First-principles data

## tetragonal PbTiO3 (P4mm)
DFT (PBEsol) results
compression modulus: 73 GPa
experimental value: bulk modulus 81.56 GPa